AlGaNb2O8 (P-1) was studied in DFT (PBEsol), where its unit-cell volume equals 247.4 Å³ and its number of formula units Z equals 2.

Within DFT (PBEsol), Sc3Al2N5 (I4/mmm) is found to have a unit cell volume of 204.2 Å³ and a number of formula units Z of 2.

NbWGa (I4mm) was studied in DFT (PBEsol), where its unit-cell volume equals 96.24 Å³, its number of atoms in the cell equals 6 and its volume per atom equals 16.04 Å³.

Al8As3PSb4 (C2) was studied in HSE06 hybrid DFT, where its volume of the unit cell equals 817.1 Å³ and its number of atoms in the cell equals 32.

Within r2SCAN meta-GGA, Rh3V2O10 (P21/c) is found to have a cell volume of 308.4 Å³ and a number of atoms in the cell of 30.

Within DFT (PBEsol), SnGe2Si3C2 (Cm) is found to have a conventional cell volume of 535.4 Å³ and a number of formula units Z of 4.

Within vdW-DF3-opt1, SrPdO3 (P63/mmc) is found to have a volume of the conventional unit cell (Z = 2) of 133.9 Å³ and a volume per atom of 13.39 Å³.

Within r2SCAN meta-GGA, lutetium carbodiimide (R-3c) is found to have a volume of the conventional unit cell (hexagonal axes) of 1012 Å³ and a number of atoms in the cell of 66.